At the DFT (PBEsol) level, Rb2Cu2SeTe (space group P-6m2) shows a unit cell volume of 167.0 Å³ and a number of formula units Z of 1.
According to DFT (r2SCAN), AgTiTe₂ (space group Cm) has a cell volume (8 atoms) of 209.7 Å³.
At the PET-OMAD-S (machine-learned potential) level, Ti₂CSi (space group Pmc2₁) shows a unit cell volume of 93.15 Å³, a number of atoms in the cell of 8 and a volume per atom of 11.64 Å³.
According to DFT (PBEsol), Cs₂PbBrI₅ (space group I4mm) has a cell volume V (18 atoms) of 763.2 Å³.